{"formula": "In2AuPd2Ag", "sg": "P3m1, no. 156", "xc": "MACE-MPA-0 (machine-learned potential)", "cell volume V [Å³]": 108.2, "number of atoms in the cell": 6}
{"formula": "Sn23CoGe8Te32", "sg": "Cm, no. 8", "xc": "r²SCAN+rVV10", "cell volume V (128 atoms) [Å³]": 3941}